AgGaCr2O8 (space group P-3) was studied in r2SCAN, where its electron effective mass equals 3.70 m_e. orthorhombic ordered In<sub>0.5</sub>Al<sub>0.5</sub>P<sub>0.5</sub>Sb<sub>0.5</sub> (space group Pmc2<sub>1</sub>) was studied in r2SCAN (remark: doubtful), where its electron effective mass equals 0.28 m_e. Within r2SCAN, tetragonal Li<sub>3</sub>BiS<sub>4</sub> (space group I-42m) is found to have an electron effective mass of 0.77 m_e. Within r2SCAN+rVV10, monoclinic Ra<sub>2</sub>OAtF (space group C2/m) is found to have an electron effective mass of 0.29 m_e. Within WC, SrBiCuS2Se (space group Cmcm) (on the lattice of SrYCuS2Se) is found to have an electron effective mass of 0.30 m_e. monoclinic RbBaTaO<sub>4</sub> (space group P2<sub>1</sub>/m) was studied in r2SCAN+rVV10, where its electron effective mass equals 0.71 m_e. rhombohedral MgBiO<sub>3</sub> (space group R-3) was studied in HISS, where its electron effective mass equals 0.63 m_e. triclinic CuRuF<sub>6</sub> (space group P-1) was studied in r2SCAN, where its electron effective mass equals 2.70 m_e.